First-principles data

Task: estimate the MACE-MPA-0 (machine-learned potential) result for Ca2AlTaO6 (I4/m).
Answer: volume of the unit cell 229.5 Å³ and number of atoms in the cell 20

Task: estimate the HSEsol result for Ag4Hf4Sc3Y (Cm).
Answer: conventional cell volume 503.2 Å³ and number of formula units Z 2

Task: estimate the DFT (PBEsol) result for Ca3BN3 (P4/mmm).
Answer: conventional cell volume (Z = 1) 99.82 Å³

Task: estimate the r2SCAN meta-GGA result for SnKCl3 (Pnma).
Answer: unit cell volume (Z = 4) 571.8 Å³

Task: estimate the r2SCAN meta-GGA result for Li2NiGe (I4/mmm).
Answer: unit cell volume (8 atoms) 101.2 Å³

Task: estimate the PET-OMat-S (machine-learned potential) result for Ni2BaAs2 (C2/m).
Answer: unit cell volume 204.2 Å³ and number of atoms in the cell 10

Q: What does DFT-LDA give for NaKC2N2 (C2/c) (remark: doubtful: it relaxed to a cell whose proportions differ from the given one's by over 8%)?
A: The volume of the unit cell is 407.5 Å³ and the number of formula units Z is 4.

Q: What does LAK give for LiN3 (C2/m)?
A: The conventional cell volume (Z = 2) is 85.84 Å³.

Task: estimate the r2SCAN+rVV10 result for NiW2TiB3 (C2/m).
Answer: unit cell volume 285.3 Å³, number of atoms in the cell 28 and volume per atom 10.19 Å³

Q: What does r2SCAN+rVV10 give for SnK2Te2 (Immm)?
A: The unit cell volume is 367.3 Å³, the number of formula units Z is 2 and the volume per atom is 36.73 Å³.

Q: What does MS-B86bl give for Rb2Sb2STe2Se (P1)?
A: The cell volume V is 360.0 Å³ and the number of atoms in the cell is 8.

Q: What does DFT (PBEsol) give for CrCaF6 (R-3) (remark: doubtful)?
A: The cell volume V (hexagonal axes, Z = 3) is 378.7 Å³ and the volume per atom is 15.78 Å³.

Q: What does r2SCAN meta-GGA give for Ir2Se2IBr (Pmc21)?
A: The cell volume V is 304.7 Å³, the number of atoms in the cell is 12 and the volume per atom is 25.39 Å³.

Q: What does DFT (PBEsol) give for TlAg7 (Fm-3m)?
A: The unit cell volume is 559.9 Å³ and the number of atoms in the cell is 32.

Q: What does HSE06 hybrid DFT give for Ga2Nb3 (P4/mbm)?
A: The volume of the unit cell (10 atoms) is 166.2 Å³.

Q: What does rVV10 give for Sn2VS4Se2 (C2/m)?
A: The unit cell volume (Z = 2) is 416.9 Å³ and the volume per atom is 23.16 Å³.

Task: estimate the PET-OMat-S (machine-learned potential) result for Cs4Ca2MgZnAs4 (I-42m).
Answer: volume of the unit cell (24 atoms) 819.1 Å³

Task: estimate the r2SCAN meta-GGA result for HfSc2MgO6 (R-3).
Answer: volume of the unit cell (hexagonal axes) 360.7 Å³ and number of atoms in the cell 30

Task: estimate the vdW-DF result for rhombohedral WS2.
Answer: cell volume (hexagonal axes, 9 atoms) 178.0 Å³

Q: What does DFT (PBEsol) give for Fe6BGe2 (P-62m)?
A: The unit cell volume (Z = 1) is 98.82 Å³.

Task: estimate the r2SCAN meta-GGA result for PbPd5Sb (P4/mmm).
Answer: conventional cell volume (7 atoms) 125.2 Å³ and volume per atom 17.89 Å³

Task: estimate the r2SCAN meta-GGA result for CoCu2S3 (Pmmn).
Answer: unit cell volume (12 atoms) 214.5 Å³

Q: What does DFT (PBEsol) give for InTlCs2Cl4 (P2/m)?
A: The unit-cell volume (8 atoms) is 286.9 Å³.

Q: What does r2SCAN meta-GGA give for ZrBiBaNaO6 (F-43m)?
A: The unit cell volume (40 atoms) is 576.8 Å³.